First-principles data

1. lanthanum zinc chloride La7ZnCl12 (R-3): r2SCAN+rVV10 E_form -2.3 eV/atom
2. KNbF6 (Fm-3m): SevenNet-0 (machine-learned potential) E_form -3.1 eV/atom
3. TaN (P63/mmc): LDA (remark: doubtful: it includes the strain energy of another functional's geometry) E_form -1.5 eV/atom; vs lab value: TaN (phase not stated): formation enthalpy = -58.2 kcal/mol, or -1.26 eV/atom (298 K)
4. FeRh2Al8 (Immm): r²SCAN E_form -0.5 eV/atom
5. Mo2HfSe2Te4 (P3m1): LDA (remark: doubtful: it includes the strain energy of another functional's geometry) E_form -0.5 eV/atom
6. SnMgAgLiO4 (P2_1/c): r2SCAN+rVV10 E_form -2.0 eV/atom
7. V-Co compound VCo7 (Fm-3m): r²SCAN E_form 0.0 eV/atom
8. Y-Pd-Au compound YPd6Au5 (Cmmm): r²SCAN E_form -0.4 eV/atom
9. calcium cadmium niobium oxide Ca3CdNb2O9 (P-3m1): AM05 (remark: doubtful: it includes the strain energy of another functional's geometry) E_form -2.6 eV/atom
10. potassium niobium oxide K5NbO5 (C2/c): r²SCAN E_form -2.1 eV/atom
11. Bi2NiMnO6 (P21/c): r2SCAN+U E_form -1.5 eV/atom
12. MgCs2Ge3Se8 (P2_12_12_1): HSEsol E_form -0.8 eV/atom